Computed values

## Ca₃NdCu₂Al₂O₁₀ (space group P2₁, No. 4), wavelength: 555, thickness: 200
r2SCAN, from the optical spectrum results
plasma energy of the free electrons: 1.95 eV